1. trigonal NdScNpO6 (P-31c, no. 163): r2SCAN meta-GGA abs(ms) on Np (SOC, no 4f moments) 0.96 Bohr magnetons, total spin moment without the 4f contribution (with SOC) 0.94 μB per formula unit
2. monoclinic Tl2Tm2PaS6 (C2/m, no. 12): r2SCAN+rVV10 abs(ms) on Pa (SOC, no 4f moments) 0.87 Bohr magnetons, total spin moment without the 4f contribution (with SOC) 0.95 μB per formula unit